Computed values

## a-Co-B-Ta (25 at.% B and 10 at.% Ta, balance Co)
r2SCAN results
remark: a learned potential made the glass
vibrational entropy (300 K): 3.02 k_B per atom
zero-point vibrational energy (ZPVE): 51.0 meV per atom

## melt-quenched amorphous Se-Ge-Si-As (28 at.% Ge, 24 at.% Si and 8 at.% As, balance Se)
r2SCAN+rVV10 results
remark: a learned potential made the glass
vibrational entropy (300 K): 4.11 k_B per atom
zero-point vibrational energy (ZPVE): 36.2 meV per atom